Formula, Space group, Functional, "C_V,m at 50 K [J/(mol K)]", "C_V,m at 100 K [J/(mol K)]", "C_V,m at 200 K [J/(mol K)]", "C_V,m at 298 K [J/(mol K)]", "C_V,m at 600 K [J/(mol K)]", "C_V,m at 1000 K [J/(mol K)]"
ZnInGaTe4, I-4, r²SCAN+rVV10, 80.5, 133.7, 162.4, 168.7, 172.9, 174.3
kesterite AgCuZnSnSe4, -, r²SCAN+rVV10, 80.8, 142.4, 181.6, 191.2, 197.6, 198.4
Ca3MgTe4, P4/mmm, r²SCAN+rVV10, 88.0, 151.2, 184.8, 192.8, 197.6, 199.2
MAB phase Mn2AlB2, Cmmm, r2SCAN, 5.5, 30.0, 70.5, 91.5, 114.0, 120.5
NiFe2(PO4)2, P21/c, r²SCAN+U, 26, 87, 172, 220, 285, 308
Sr3CaSn4O12, Pm, r2SCAN, 64, 184, 332, 400, 470, 488
Sr2CoReO6, R-3, r²SCAN+U, 45, 104, 173, 205, 236, 244
AgP15, P-1, r²SCAN+rVV10, 70, 152, 278, 334, 381, 392
BaAgSeF, P4/nmm, r2SCAN, 45.2, 74.4, 91.6, 96.0, 98.8, 99.6
alpha′-Ag3In, Pm-3m, r2SCAN, 56.4, 84.8, 95.6, 98.0, 99.2, 99.6
Ag6GeO4(SeO4), I41/amd, r2SCAN, 120, 202, 283, 326, 374, 390
Ba2ZnSi2S7, C2/c, r²SCAN+rVV10, 79, 156, 230, 262, 288, 295